First-principles data

Ca6VMo5O24 (space group No. 2) / r2SCAN+U / unit cell volume 928.1 Å³ / number of atoms in the cell 72
Na4ZnP2 (space group No. 166) / MACE-MPA-0 (machine-learned potential) / unit cell volume (hexagonal axes) 524.6 Å³ / number of atoms in the cell 21
Na3Ba2SrAsSb2 (space group No. 38) / PET-MAD-S 1.6 (machine-learned potential) / cell volume 587.9 Å³ / number of atoms in the cell 18
indium(III) phosphide (space group No. 136) / optB88-vdW / cell volume (Z = 4) 222.4 Å³ / volume per atom 27.80 Å³
ZrSiS (space group P4/nmm) / r2SCAN+D4 / unit-cell volume 101.8 Å³ / number of atoms in the cell 6 / volume per atom 16.96 Å³
W2SSe3 (space group No. 187) / GFN1-xTB (tight binding) / volume of the unit cell 219.9 Å³ / number of formula units Z 2
Li6TaBiO8 (space group No. 42) / r²SCAN / unit-cell volume 1249 Å³ / number of formula units Z 8
NbV3B4 (space group No. 8) / GGA-PBEsol / cell volume V (Z = 2) 152.7 Å³
η-Hf3N2 (space group R-3m) / r²SCAN / conventional cell volume (hexagonal axes, 15 atoms) 207.4 Å³
Ga2NP (space group No. 156) / PET-OMAD-S (machine-learned potential) / conventional cell volume 61.98 Å³ / number of formula units Z 1 / volume per atom 15.49 Å³
AuIn3 (space group No. 139) / PET-OMat-S (machine-learned potential) / cell volume V (8 atoms) 195.7 Å³
RbPbBiF6 (space group Cm) / r2SCAN+U / unit cell volume 315.9 Å³ / number of formula units Z 2
Ni2Cu3Al5 (space group No. 123) / GGA-PBE / unit cell volume 127.9 Å³ / number of formula units Z 1
K2Be2AsSb (space group No. 187) / LDA / unit cell volume 139.7 Å³ / number of formula units Z 1
silver monoxide (space group No. 131) / BEEF-vdW / cell volume V 61.94 Å³ / number of formula units Z 2
1T-HfTe2 (space group P-3m1) / revPBE (remark: it relaxed far from the starting structure) / volume of the unit cell (Z = 1) 140.1 Å³
BeCu2Br4 (space group No. 121) / r²SCAN / unit-cell volume (14 atoms) 333.4 Å³
VNb5Sn2 (space group No. 115) / r²SCAN / volume of the unit cell 144.8 Å³ / number of atoms in the cell 8
In4GaSb5 (space group No. 82) / r2SCAN0 / unit-cell volume 661.0 Å³ / number of formula units Z 2
Zr2SnPtSe8 (space group No. 156) / r2SCAN+D3(BJ) / unit cell volume (12 atoms) 295.3 Å³ / volume per atom 24.61 Å³
TlPbI3 (space group Cmcm) / PET-MAD-S 1.6 (machine-learned potential) / conventional cell volume (Z = 4) 844.3 Å³
hafnium orthosilicate (space group No. 125) / rMS-RPBEl / unit cell volume 116.5 Å³ / number of atoms in the cell 12
AgCl3 (space group No. 166) / GFN1-xTB (tight binding) / unit cell volume (hexagonal axes, Z = 3) 311.3 Å³ / volume per atom 25.94 Å³
Pd3AuZn4 (space group P4/mmm) / PET-OMat-S (machine-learned potential) / cell volume V (Z = 1) 119.4 Å³